compound, space group, functional, max. EO coefficient r_ij [pm/V], maximum electro-optic figure of merit n³r [pm/V], largest n³r divided by the dielectric constant along the field [pm/V]
BaSiB2Se6, "P1, no. 1", r2SCAN, 3.31, 51.4, 4.84
MgInGaTe4, "I-4, no. 82", r²SCAN and r²SCAN+rVV10, 6.26, 135, 13.0
RhNbO4, I41md, r2SCAN, 8.91, 227, 4.88
chalcopyrite AgGaSe2, "I-42d, no. 122", r²SCAN and r²SCAN+rVV10, 4.27, 91.9, 8.80